Li3Nb7O19 (space group P63/m) | r²SCAN | band-gap shift per unit pressure: 15.9 meV/GPa | computed V(dE_g/dV): -2.92 eV | computed change in the smallest direct energy gap per unit volumetric strain: -4.46 eV | bulk modulus of elasticity: 184 GPa
C13H8Cl2O (space group C2/c) | r2SCAN+rVV10 | elastic constant C11: 36.1 GPa | elastic constant C12: 7.1 GPa | elastic constant C13: 7.5 GPa | elastic constant C22: 28.0 GPa | elastic constant C23: 6.9 GPa | elastic constant C33: 16.2 GPa
MgZnS2 (space group I-42d) | r²SCAN | Mg-projected mean phonon frequency: 264 cm^-1 | Zn-projected mean phonon frequency: 146 cm^-1 | S-projected mean phonon frequency: 257 cm^-1
BiLiS (space group P21/m) | vdW-DF2 | bulk modulus K: 22 GPa